Computed values

When ScZr2Te4 (C2/m) is calculated with r2SCAN+rVV10 (remark: metallic, and in good metals electrons carry most of the heat), the PBEsol Wiedemann-Franz electronic thermal conductivity κ_el at 300 K is 5.9 W m-1 K-1, the Pugh ratio (K/G) is 1.70, the P-wave velocity V_P is 4.11 km/s, the speed of sound (transverse waves) is 2.36 km/s, the Debye sound velocity v_D is 2.62 km/s, the T_D is 258 K and the minimum lattice thermal conductivity κ_min is 0.54 W m-1 K-1.
When tetragonal HfRh6Zr (No. 123) is calculated with r²SCAN (remark: metallic, and in good metals electrons carry most of the heat), the Wiedemann–Franz electronic thermal conductivity at 300 K is 64 W m-1 K-1, the Pugh ratio (K/G) is 1.90, the P-wave velocity V_P is 5.73 km/s, the speed of sound (transverse waves) is 3.18 km/s, the Debye sound velocity v_D is 3.55 km/s, the T_D is 427 K and the minimum lattice thermal conductivity κ_min is 1.1 W m-1 K-1.